Simulation summary

| Formula | Symmetry | Case | Theory | H adsorption energy (HSE06) [eV] |
|---|---|---|---|---|
| Nb5N6 | P63/mcm | (10-12) surface | the study of adsorption in HSE06 (starting from r²SCAN's structures) | -0.79 |